Calculated properties

Task: estimate the DFT (r2SCAN) result for SrPdGe (P21/c).
Answer: resistivity times mean free path along worst axis 48.6 ×10⁻¹⁶ Ω m²

Task: estimate the DFT (r2SCAN) result for a (11-20)-oriented surface of Zn2CaSrSi2 (P-3m1) (4.2 Å slab).
Answer: mean distance to the nearest neighbour 2.637 Å, distance between the film's outermost nuclei 3.719 Å and shortest distance between two atoms 2.409 Å

Q: What does DFT (r2SCAN) give for Ga2Ti7O6 (C2/m)?
A: The superconducting gap is 0.044 meV, the London penetration depth is 120 nm, the coherence length is 790 nm, the Sommerfeld coefficient with phonon enhancement is 16 mJ/(K² mol of formula units), the states of both spins at Fermi level is 0.32 per eV per atom and the plasma energy is 1.9 eV.

Q: What does DFT (r2SCAN) give for TiY4Sb5 (I4/m)?
A: The volume is 28.2 Å³ per atom.

Task: estimate the MACE-MPA-0 (machine-learned potential) result for LiCsS (P-6m2) (remark: without LO-TO splitting).
Answer: top optical phonon 339 cm⁻¹

Task: estimate the DFT (r2SCAN) result for the (401) surface of CuMg4O5 (C2/m) (ending in O over CuMg4O3, from the bulk band edges).
Answer: surface electron affinity 3.31 eV

Task: estimate the DFT (r2SCAN) result for Be2HgCd2Te5 (R3m).
Answer: hole mass (harmonic mean over directions) 0.290 m_e

Task: estimate the r2SCAN+U+rVV10 result for VNiCsBr6 (C2).
Answer: net moment 0.00 μB per atom

Q: What does PET-MAD-S 1.6 (machine-learned potential) give for InAgZr (P-62m) (remark: without LO-TO splitting)?
A: The top optical phonon is 174 cm⁻¹.

Task: estimate the DFT (r2SCAN) result for the (103) surface of Pd2Be (I4/mmm) (ending in Pd over Be).
Answer: surface energy 1.71 J/m²

Q: What does r2SCAN+rVV10 shifted to the HSE06 gap give for SrCaTe4 (P4/nbm)?
A: The calculated onset above band gap is 1.18 eV, the onset of direct absorption at 10 per μm is 2.14 eV, the direct absorption at 589 nm is 8.6 per μm and the efficiency of an ideal solar cell 0.5 μm thick by direct absorption is 6.7 %.

Task: estimate the r2SCAN shifted to the HSE06 gap result for BiSr3NaO6 (R-3c).
Answer: onset of direct absorption at 1 per μm 3.87 eV, calculated onset above band gap 0.34 eV, onset of direct absorption at 10 per μm 4.27 eV, direct absorption at 589 nm 0.00 per μm and efficiency of an ideal solar cell 0.5 μm thick by direct absorption 0.2 %

Q: What does DFT (r2SCAN) give for LaScB2O6 (R-3)?
A: The field gradient Vzz (O) is -5.30 ×10²¹ V/m², the field gradient's asymmetry (O) is 0.90, the quadrupole coupling size (O) is 3.28 MHz and the highest NQR line (O) is 0.883 MHz.

Q: What does r2SCAN+rVV10 with HSE06 band edges give for titanium(10-10) deposited on boron arsenide (110), coincidence cell 3 (remark: this method failed a lab check: a barrier's change between two metals on one substrate)?
A: The electron barrier is 0.854 eV and the hole barrier is 0.901 eV.

In the lab, Mo2Gd2O7 (pyrochlore, Fd-3m) shows an ordered moment of 5.7 μB (for Gd, saturation value, neutron diffraction) and an ordered moment of 1 μB (for Mo, saturation value, neutron diffraction).
Task: estimate the r2SCAN+U result for Mo2Gd2O7 (I41/a).
Answer: site moments (Gd) 6.85 μB and site moments (Mo) 1.16 μB

Task: estimate the GW (G₀W₀@PBEsol) result for K4CsH5 (C2/m).
Answer: calculated band gap 5.00 eV